Simulation summary

At the r2SCANh level, HgCdO$_{2}$ (mercury cadmium oxide) [C2/m] shows a volume of the conventional unit cell of 128.1 Å³ and a number of formula units Z of 2.
At the PBEsol level, Sc$_{3}$As$_{2}$Se [Immm] shows a volume of the conventional unit cell of 237.0 Å³, a number of atoms in the cell of 12 and a volume per atom of 19.75 Å³.
At the PBE+U level, Ca$_{3}$Fe$_{2}$W$_{2}$O$_{12}$ (calcium iron tungsten oxide) [Pm] shows a volume of the conventional unit cell of 235.2 Å³, a number of atoms in the cell of 19 and a volume per atom of 12.38 Å³.
According to r2SCAN, Na$_{12}$Sn$_{2}$Te$_{3}$ (sodium tin telluride) [P$\bar{3}$m1] has a volume of the conventional unit cell of 539.1 Å³ and a number of formula units Z of 1.
According to r2SCAN+U, GdCo$_{3}$O$_{6}$ (gadolinium cobalt oxide) [C2/m] has a volume of the conventional unit cell (20 atoms) of 219.8 Å³.
According to SevenNet-l3i5 (machine-learned potential), Cd$_{4}$Fe$_{2}$Se$_{3}$Te$_{3}$ [Pm] has a volume of the conventional unit cell of 362.8 Å³ and a number of atoms in the cell of 12.
According to SCAN+rVV10, TeAs$_{2}$ [P$\bar{3}$m1] has a volume of the conventional unit cell (9 atoms) of 217.5 Å³ and a volume per atom of 24.16 Å³.
According to GFN1-xTB (tight binding), Mo$_{2}$SSe$_{3}$ [P3m1] (remark: doubtful: it relaxed to a cell whose proportions differ from the given one's by over 8%) has a volume of the conventional unit cell of 117.6 Å³ and a number of atoms in the cell of 6.
According to LDA, α-RbAlF4 [P4/mbm] has a volume of the conventional unit cell (Z = 2) of 155.1 Å³.
At the r2SCAN+rVV10 level, the Cu-In compound Cu$_{3}$In [Pmmn] shows a volume of the conventional unit cell (Z = 2) of 109.0 Å³.
According to PBEsol, the Pt-Ni compound PtNi$_{5}$ [P4/mmm] has a volume of the conventional unit cell of 67.83 Å³ and a number of atoms in the cell of 6.
According to PET-OMAD-S (machine-learned potential), the Nb-Rh compound Nb$_{3}$Rh [P4/mmm] has a volume of the conventional unit cell of 65.83 Å³ and a number of atoms in the cell of 4.
At the PBE level, rock-salt EuO shows a volume of the conventional unit cell (8 atoms) of 129.3 Å³.
According to PET-OMat-S (machine-learned potential), the Au-Cu-Sn compound AuCu$_{5}$Sn$_{6}$ [P$\bar{3}$m1] has a volume of the conventional unit cell (12 atoms) of 241.3 Å³ and a volume per atom of 20.11 Å³.
According to revPBE, AlVGe2 [R3m] has a volume of the conventional unit cell (hexagonal axes, 12 atoms) of 210.7 Å³.
According to MACE-MPA-0 (machine-learned potential), KAlTi2O6 [Amm2] has a volume of the conventional unit cell of 335.6 Å³, a number of atoms in the cell of 20 and a volume per atom of 16.78 Å³.